First-principles data

HSE06+SOC gives PtGeSe (Pca21, no. 29) a Seebeck tensor component Saa at 600 K without doping of -188 uV/K, a Seebeck tensor component Saa at 900 K without doping of -130 uV/K, a Seebeck coefficient Sb of the undoped material at 600 K of 23 uV/K, a Seebeck coefficient Sb of the undoped material at 900 K of 4 uV/K, a Seebeck coefficient Sc of the undoped material at 600 K of -405 uV/K and a Seebeck coefficient Sc of the undoped material at 900 K of -257 uV/K.
r2SCAN predicts that a complex of a beryllium dopant on a gallium site and a tellurium dopant on an antimony site in gallium antimonide has a lowest energy found at a separation of 5.09 Å relative to the nearest-neighbor pair (charge state 0) of 0.15 eV.
PBEsol+DMFT gives an aluminum dopant on a manganese site in SnMnNa2O4 (P2/m, no. 10) (1 in 4) a maximum PM-phase persistent d-shell moment of 4.854 Bohr magnetons and a largest instantaneous d-electron local moment of 4.869 Bohr magnetons.
r2SCAN predicts that Ru2SrSi2 (Fddd, no. 70) has an absolute value of the nuclear quadrupole coupling constant of ruthenium of 94.2 MHz, a highest Ru NQR frequency of 28.2 MHz, an electric field gradient (EFG) Vzz at silicon nuclei of 5.78 ×10²¹ V/m² and an electric field gradient asymmetry η at the silicon nucleus of 0.79.